First-principles data

When VTiO₃ (space group R-3, No. 148) is calculated with r2SCAN+U, the electron mass (in the ab plane) is 6.7 m_e and the electron mass (along c) is 8.4 m_e.
When AuC₃NH₅Cl (space group P2₁/m, No. 11) is calculated with r2SCAN+rVV10, the electron mass (along b) is 1.2 m_e and the electron mass (at 2° from a) is 5.6 m_e.
When Cs3Mo4O4(PO4)3 (space group P1) is calculated with r2SCAN+U, the electron mass (along a) is 4.2 m_e and the electron mass (normal to the ab plane) is 15 m_e.
When GaSeBr (space group Pmn2₁, No. 31) is calculated with r2SCAN+rVV10, the electron mass (along a) is 0.21 m_e, the electron mass (along c) is 0.38 m_e and the electron mass (along b) is 0.45 m_e.
When InCaKCl₄ (space group I4mm, No. 107) is calculated with r2SCAN+rVV10, the electron mass (in the ab plane) is 0.64 m_e.
We ran r2SCAN+rVV10 on C₁₃H₂₂O (space group P2₁, No. 4) and found that its electron mass (along b) is 3.6 m_e.
When ordered AgGa₀.₅Al₀.₅Se₂ (space group I-4, No. 82) is calculated with r2SCAN+rVV10, the electron mass (in the ab plane) is 0.15 m_e and the electron mass (along c) is 0.14 m_e.
We ran r2SCAN on AgLa₃GeS₇ (space group P6₃, No. 173) and found that its electron mass (in the ab plane) is 1.9 m_e and its electron mass (along c) is 0.73 m_e.
When CaCl₂ (space group Pbca, No. 61) is calculated with r2SCAN, the electron mass (along b) is 1.7 m_e, the electron mass (along c) is 1.9 m_e and the electron mass (along a) is 6.7 m_e.
When Sn₂ZrSe₄ (space group Pbam, No. 55) is calculated with r2SCAN+rVV10, the electron mass (along c) is 0.25 m_e, the electron mass (along a) is 3.9 m_e and the electron mass (along b) is 9.5 m_e.
We ran r2SCAN+U on MnP2O6 (space group C2/c) and found that its electron mass (at 19° from the normal to the bc plane) is 0.49 m_e, its electron mass (along b) is 0.50 m_e and its electron mass (at 19° from c) is 0.54 m_e.
When YS₂ (space group Pnma, No. 62) is calculated with r2SCAN, the electron mass (along a) is 0.33 m_e, the electron mass (along c) is 0.36 m_e and the electron mass (along b) is 0.57 m_e.
When MnBaPF (space group P4/nmm, No. 129) is calculated with r2SCAN, the electron mass (in the ab plane) is 2.2 m_e and the electron mass (along c) is 35 m_e.
We ran r2SCAN on Ir₅Sr₆O₁₅ (space group R32, No. 155) and found that its electron mass (in the ab plane) is 25 m_e and its electron mass (along c) is 21 m_e.
When CuErBaS₃ (space group Cmcm, No. 63) is calculated with r2SCAN, the electron mass (along a) is 0.35 m_e, the electron mass (along b) is 0.82 m_e and the electron mass (along c) is 0.93 m_e.
We ran r2SCAN+rVV10 on C₅H₈ClN₅O₆ (space group P-1, No. 2) and found that its electron mass (at 11° from the normal to the ab plane) is 1.9 m_e, its electron mass (at 9° from b) is 4.9 m_e and its electron mass (normal to the bc plane) is 17 m_e.